{"formula": "ErCoSi₂", "sg": "#63", "case": "V_Co×, Co-rich conditions", "xc": "DFT (r2SCAN)", "formation energy without structural relaxation [eV]": 1.41, "change in total magnetization ΔM (4f moments not counted) [Bohr magnetons]": 0.0}